We ran DFT (PBEsol) on ordered Mo₀.₅W₀.₅B₄ (#59) (2 + 2 superlattice) and found that its mean distance from Mo to its 12 nearest neighbours is 2.272 Å.